* manganese thiochromite (MnCr2S4) (C2/m, no. 12), at 300 K: DFT-r2SCAN lattice contribution to the thermal conductivity along a within one grain of size 100 nm 2.6 W m-1 K-1, lattice thermal conductivity κ_L of an individual 100 nm crystallite along the b axis 6.6 W m-1 K-1, single-grain lattice thermal conductivity κ_l (c axis, 100 nm grain) 3.6 W m-1 K-1
* Sc6Zn2CS (C2/m): DFT-HSE06 volume per atom 19.2 Å3/atom
* Sc3Cu4Ga2 (P-3m1): DFT-r2SCAN L* value 76, CIE a* 2, CIELAB b* 5, chroma C* 6
* Ca6ZrO8 (Fm-3m, no. 225): GW (G₀W₀@r2SCAN) calculated smallest direct band-gap energy E_g,dir 6.84 eV, renormalisation factor Z at the valence-band maximum 0.77, Z(CBM) 0.84, calculated band-gap energy (incl. SOC) 6.82 eV, calculated E_g^dir (with SOC) 6.82 eV
* Eu2O2(CN2) (P-3m1, no. 164): DFT-r2SCAN Fermi-level density of states 0.24 per eV per atom
* GdTeCl (P4/nmm): DFT-HSE06 calculated bandgap 1.13 eV
* DyMgIn (P-62m, no. 189): DFT-r2SCAN Dy 5d PDOS per atom integrated over occupied states 2.1, band center ε_5d − E_F of occupied Dy states -1.86 eV, In 5s PDOS per atom integrated over occupied states 1.3, band center ε_5s − E_F of occupied In states -6.03 eV, In 5p PDOS per atom integrated over occupied states 3.1, band center ε_5p − E_F of occupied In states -2.01 eV
* Mg2.25Sn0.75N2 (Ia-3, no. 206), substitutionally disordered alloy: DFT-HSE06 (remark: The cell didn't keep the structure that is given, since its atoms moved up to 1.9 Å from their sites and it was strained by 6%, so its values are those of a distorted form) calculated bandgap 1.22 eV
* Sc3SiSe2 (Immm, no. 71): DFT-PBEsol heat of formation -1.43 eV atom⁻¹
* Ti3CuAl2 (P2/m): EAM (force field) (remark: without LO-TO splitting) maximum zone-center phonon frequency (no LO-TO splitting) 314 cm-1
* RbKAuAs (Ama2, no. 40), at 1.5 GPa: DFT-r2SCAN lowest optical-branch frequency at the BZ center (negative for an imaginary mode) 45.59 cm-1
* RaHfTeO6 (P-31c, no. 163): DFT-r2SCAN average Bader volume of Ra 30.4 Å³, average Bader volume of Hf 10.3 Å³, average Bader volume of Te 8.6 Å³, average Bader volume of O 16.7 Å³
* MgGa (C2/m, no. 12): DFT-r2SCAN optical absorption per unit volume of a small spherical particle in water between 400 and 700 nm 7.0 μm²/μm³, optical absorption per unit volume of a small spherical particle in water between 700 and 1350 nm 1.6 μm²/μm³
* RbCoHfS3 (P21/m, no. 11): DFT-r2SCAN abs(C_Q) for Co 20.3 MHz, highest pure quadrupole resonance frequency of cobalt 4.31 MHz, electric field gradient V_zz at Hf 4.05 ×10²¹ V/m², quadrupole asymmetry parameter for hafnium 0.89, abs(C_Q) for Hf 330 MHz, highest pure quadrupole resonance frequency of hafnium 64.7 MHz
* CaLaCuAl7 (P4mm, no. 99): DFT-r2SCAN (remark: metallic, and in good metals electrons carry most of the heat) ratio of bulk modulus to shear modulus 1.71, v_l 6.04 km s⁻¹, transverse wave speed c_T 3.46 km s⁻¹, average acoustic velocity 3.85 km s⁻¹, Debye temperature 422 K, κ_L,min 0.98 W m-1 K-1
* Ta4NbRh (Cmmm, no. 65): PBEsol + spin-orbit coupling intraband plasma frequency Ω_p 4.9 eV, root-mean-square Fermi velocity 0.54 ×10⁶ m/s, spin-summed density of states at the Fermi energy 0.52 per eV per atom, electron–phonon coupling constant λ 0.26, transport EPC parameter 0.26, energy below which phonons contribute 50% of the transport coupling constant λ_tr 18 meV